At the r2SCAN level, cubic Pt7Zn in Fm-3m shows a ΔEf of -0.22 eV per atom.
According to r2SCAN, hexagonal TcCo3 in P63/mmc has a ΔEf of 0.14 eV per atom.
According to PBE+D3(BJ), Janus PtSSe in P3m1 has a ΔEf of -0.41 eV per atom.
At the PET-MAD-S 1.6 (machine-learned potential) level, TaNb3AsP3 in Cm shows a ΔEf of -1.00 eV per atom.
According to r2SCAN, orthorhombic CaMoB4 in Cmmm has a ΔEf of -0.39 eV per atom.
Measurements on LiOH(H2O) (C2/m) find a formation enthalpy of -188.77 kcal/mol, or -1.3643 eV/atom (single crystal, 298 K). At the r2SCAN+D4 level, orthorhombic LiOH·H2O in Cmc21 shows a ΔEf of -1.31 eV per atom.
At the r2SCAN level, orthorhombic Fe2IrTcO8 in Imm2 shows a ΔEf of -1.40 eV per atom.
According to MACE-MPA-0 (machine-learned potential), Zr2TaSbN4 in P-6m2 has a ΔEf of -0.85 eV per atom.
According to r2SCAN, tetragonal Sc3As2S in I4/mmm has a ΔEf of -1.79 eV per atom.
At the r2SCAN+rVV10 level, Cs2NaRhCl6 in Fm-3m shows a ΔEf of -1.80 eV per atom.
According to PBE, hexagonal LiC2 in P6/mmm has a ΔEf of 0.18 eV per atom.
According to PET-OMat-S (machine-learned potential), ZnSiPAs in R3m has a ΔEf of -0.20 eV per atom.
At the PBEsol level, orthorhombic Ta2MoCN2 in Amm2 shows a ΔEf of -0.87 eV per atom.
At the MACE-MPA-0 (machine-learned potential) level, GaAlSbAs in R3m shows a ΔEf of -0.28 eV per atom.
At the r2SCAN level, cubic Ra2SmBiO6 in Fm-3m shows a ΔEf of -2.57 eV per atom.
According to r2SCAN, hexagonal NpGa2 in P6/mmm has a ΔEf of -0.55 eV per atom.
At the PW91 level, orthorhombic Cd2Zn2SeS3 in Fmm2 (remark: doubtful: it includes the strain energy of another functional's geometry) shows a ΔEf of -0.71 eV per atom.
As measured, MgSiO3 (P21/c) has a formation enthalpy of -1548.5 kJ/mol (clinoenstatite, 298 K). At the PBE+D3(BJ) level, clinoenstatite (magnesium metasilicate) in P21/c (remark: doubtful: it includes the strain energy of another functional's geometry) shows a ΔEf of -2.77 eV per atom.
According to r2SCAN, HfNbCN in P3m1 has a ΔEf of -1.21 eV per atom.
At the MACE-MPA-0+D3(BJ) (machine-learned potential) level, rhombohedral GeZrO4 in R-3m (remark: doubtful: it relaxed to a cell whose proportions differ from the given one's by over 8%) shows a ΔEf of -2.41 eV per atom.
At the PBE level, tetragonal LaReC in P42/mmc shows a ΔEf of 0.20 eV per atom.
According to PBEsol, cubic ordered Mg0.75Zn0.25O in Pm-3m has a ΔEf of -2.47 eV per atom.
According to r2SCAN+rVV10, rhombohedral Li2Ge2Te3 in R-3m has a ΔEf of -0.45 eV per atom.
According to r2SCAN+rVV10, tetragonal Li7Pr2C in P4/nmm has a ΔEf of 0.00 eV per atom.
According to r2SCAN, Ti2In5 in Cmmm has a ΔEf of -0.15 eV per atom.
According to HSE06, delafossite copper scandium oxide in R-3m has a ΔEf of -2.53 eV per atom.
At the r2SCAN+rVV10 level, orthorhombic LiBaYSe3 in Cmcm shows a ΔEf of -2.13 eV per atom.
At the r2SCAN+rVV10 level, trigonal YAgCd2Te4 in P3m1 shows a ΔEf of -0.77 eV per atom.
At the r2SCAN+rVV10 level, Mn2PtTe3I2 in P63/mmc shows a ΔEf of -0.58 eV per atom.
According to r2SCAN, AcAu3 in Fm-3m has a ΔEf of -0.68 eV per atom.
According to rev-vdW-DF2, triclinic HgGaCl4 in P-1 has a ΔEf of -1.05 eV per atom.
According to r2SCAN+rVV10, monoclinic Th3B2C3 in P2/m has a ΔEf of -0.55 eV per atom.